DFT results

Co2PtNi (P4/mmm), -2.4% (001) biaxial strain by r2SCAN+rVV10 -> density of states within about 0.2 eV of the Fermi level 0.700 states/eV per atom, mean Fermi velocity 4.265 10⁵ m/s, spin polarisation near the Fermi level -54.75 %, largest spin moment on one atom 2.001 μB
PbICl (Pnma) by r2SCAN+rVV10 -> volume 30.1 Å³/atom
SrZrGe2O7 (C2), p-type carriers by r2SCAN + spin-orbit coupling -> Seebeck coefficient at 300 K (doping 1e+18 per cm³) 679 μV/K, Seebeck coefficient at 300 K (doping 1e+19 per cm³) 482 μV/K, Seebeck coefficient at 300 K (doping 1e+20 per cm³) 288 μV/K, Seebeck coefficient at 300 K (doping 1e+21 per cm³) 128 μV/K
Ti3HfC3N (Amm2) by HSE06 -> theoretical band gap 0.00 eV
TiPd8Zn2 (Immm) by r2SCAN -> mean interband ε2 from 800 to 2500 nm 43
LiNbO3-type ZnGeO3 (R3c), Zn 2p3/2 core level by HSE06 -> binding energy from the valence band top 1016.25 eV
Al2Si2O7 (Fd-3m) by HSEsol -> theoretical band gap 5.40 eV
Zr3AlN (Cmcm) by r2SCAN, Reuss's bound at 300 K -> Reuss bulk modulus at 300 K by r2SCAN 140.2 GPa